Simulation summary

Th₂O(PO₄)₂ [Cmce], at a temperature of 300 K by r2SCAN → median group velocity vg of the heat carriers 2.3 km s⁻¹, τ_median of heat-conducting phonons 7.9 ps